Simulation summary

We ran r²SCAN on Mo2P (space group P21/m) and found that its net magnetic moment is 0.00 μB per atom.

We ran r²SCAN on MoRhPt4 (space group C2/m) and found that its volume is 14.9 Å³ per atom.

We ran r2SCAN+U on Mg2FeO4 (space group Cmmm) (at 600 K) and found that its median speed (heat carriers along the best direction) is 3.9 km/s and its median lifetime (heat carriers along the best direction) is 1.8 ps.

We ran r2SCAN+rVV10 and r2SCAN on DySBr (space group Pmmn) and found that its electron Frohlich coupling is 2.40, its electron polaron binding is 71 meV, its electron polaron mass is 1.1 m_e, its hole Frohlich coupling is 2.26, its hole polaron binding is 67 meV and its hole polaron mass is 0.96 m_e.

When a N–Zn defect pair (NP–ZnGa) in zinc-blende GaP is calculated with r²SCAN, the binding energy (positive if they attract) (N_P(0) + Zn_Ga(-1) → N_P–Zn_Ga(-1)) is 0.17 eV.

When HfTi2Al2 (space group P4/mbm) is calculated with r²SCAN, the quadrupole coupling size (Ti) is 25.5 MHz, the highest NQR line (Ti) is 5.42 MHz, the field gradient Vzz (Al) is 2.27 ×10²¹ V/m², the field gradient's asymmetry (Al) is 0.04, the quadrupole coupling size (Al) is 8.03 MHz and the highest NQR line (Al) is 2.41 MHz.

We ran r²SCAN on ordered ZnGa2.5Al0.5 (space group Immm) and found that its elastic constant (C44) is 16.6 GPa, its elastic constant (C55) is 11.1 GPa and its elastic constant (C66) is 8.9 GPa.

When the (110) ordered ZnSe0.5Te0.5 surface (space group I-42d) (slab thickness = 10.4 Å) is calculated with WC, the surface electron affinity is 3.77 eV.

We ran r²SCAN on Zr6CuAg (space group I4/mmm) (remark: metallic, and in good metals electrons carry most of the heat) and found that its bulk over shear modulus is 2.31, its longitudinal sound speed is 4.82 km/s, its transverse sound speed is 2.53 km/s, its mean sound speed is 2.83 km/s, its Debye temperature is 305 K and its minimum lattice thermal conductivity is 0.72 W/(m K).

We ran r2SCAN+U on Ba2CrO4 (space group Pnma) (remark: elastically unstable) and found that its elastic constant (C44) is -9.2 GPa, its elastic constant (C55) is 33.6 GPa and its elastic constant (C66) is 33.7 GPa.

We ran r²SCAN on hexagonal Pr(OH)3 and found that its field gradient Vzz (O) is 13.1 ×10²¹ V/m², its field gradient's asymmetry (O) is 0.05, its quadrupole coupling size (O) is 8.10 MHz, its highest NQR line (O) is 2.43 MHz, its field gradient Vzz (H) is 4.57 ×10²¹ V/m² and its field gradient's asymmetry (H) is 0.01.

When K3Pm2DySe6 (space group C2/m) is calculated with r2SCAN+rVV10, the mean electron effective mass is 0.53 electron masses.

We ran HISS on CrCu7 (space group Fm-3m) and found that its lowest optical phonon at the zone centre (negative if imaginary) is 95.23 cm⁻¹.

We ran r²SCAN on a neutral Zn monovacancy (VZn) in Ta3Zn3N (space group Fd-3m) (Wyckoff 16c, x = 0, y = 0, z = 0, zinc-rich) and found that its formation energy is 1.75 eV.

When Ar migration by the interstitial mechanism in AlAs (zinc-blende, charge 0) is calculated with HSE06, the migration barrier (in all three dimensions) is 1.17 eV.

We ran r2SCAN+rVV10 on Gd4CoCl5 (space group C2/m) and found that its theoretical least direct gap is 0.20 eV.

When a native S interstitial (S(i)) in ordered CdSe0.75S0.25 (space group Pmn21) (growth conditions giving the lowest defect formation energy) is calculated with r2SCAN+rVV10 with HSE06 band edges, the formation energy with Fermi level in mid gap is 1.43 eV.

When Sc2Rh2Ga (space group Immm) is calculated with r²SCAN, the mean Bader charge (Sc) is 1.58 e, the mean Bader charge (Rh) is -1.56 e and the mean Bader charge (Ga) is -0.04 e.

We ran HSE06 with spin–orbit coupling on hole-type charge carriers in LiBa2AlS4 (space group P21/m) and found that its highest power factor over relaxation time (300 K) is 9.4 ×10¹⁰ W/(m K² s), its highest power factor over relaxation time (600 K) is 20 ×10¹⁰ W/(m K² s) and its highest power factor over relaxation time (900 K) is 29 ×10¹⁰ W/(m K² s).

When Mg2IrIn3 (space group P63/mmc) is calculated with r²SCAN, the nearest neighbours (Ir–In) is 2.76 Å and the nearest neighbours (Mg–In) is 3.16 Å.

We ran rVV10 on CdSiS3 (space group R-3) and found that its lowest optical phonon at the zone centre (negative if imaginary) is 48.53 cm⁻¹.

We ran r²SCAN on Ti6GeBi2 (space group P-62m) and found that its bulk modulus is 113 GPa.

When Ba2AmOsO6 (space group Fm-3m) is calculated with r²SCAN, the quadrupole coupling size (O) is 3.29 MHz and the highest NQR line (O) is 0.987 MHz.

When C18H30N8NiO10 (space group P-1) is calculated with r2SCAN+rVV10, the site moments (Ni) is 1.68 μB.

When CsNa2As (space group R3m) is calculated with mBEEF, the formation energy is -0.45 eV per atom.

When CuScOS (space group P4/nmm) is calculated with r²SCAN, the rms displacement along one axis at 0 K (Cu) is 0.057 Å, the rms displacement along one axis at 0 K (Sc) is 0.045 Å, the rms displacement along one axis at 0 K (O) is 0.053 Å and the rms displacement along one axis at 0 K (S) is 0.054 Å.

We ran PET-OMat-S (machine-learned potential) on TiWO5 (space group Cm) and found that its bulk modulus is 157 GPa.

When Fe2CoPtNi2 (space group P4mm) is calculated with PET-OMat-S (machine-learned potential), the elastic constant C44 is 91.60 GPa, the Poisson's ratio (Hill average) is 0.325, the longitudinal speed of sound in a polycrystal is 4.909 km/s, the transverse speed of sound in a polycrystal is 2.498 km/s and the elastic Debye temperature is 363.4 K.

When K8P2Po (space group Immm) is calculated with r2SCAN with spin–orbit coupling, the r2SCAN gap with the coupling is 0.87 eV.

When CsAlSe2 (space group C2/c) is calculated with r2SCAN+rVV10 shifted to the HSE06 gap, the onset of direct absorption at 1 per μm is 4.46 eV, the theoretical onset above band gap is 0.58 eV, the onset of direct absorption at 10 per μm is 4.74 eV, the direct absorption at 589 nm is 0.00 per μm and the efficiency of an ideal solar cell 0.5 μm thick by direct absorption is 0.0 %.

We ran r2SCAN with HSE06's shift on amorphous 36.1Bi2O3·42.2BaO·21.8HfO2 (remark: a learned potential made the glass) and found that its theoretical Tauc gap is 3.299 eV and its refractive index at 633 nm is 2.117.

We ran r²SCAN on La2AgAl3 (space group P63/mmc) and found that its bulk modulus is 72 GPa.